## MoGaN2 [P3m1]
LAK results
calculated band gap: 0.00 eV

## quartz (SiO2) [P3221], germanium substitutional on oxygen (Ge(O)), 1 in 18
revPBE0 results
calculated gap between filled and empty levels: 2.905 eV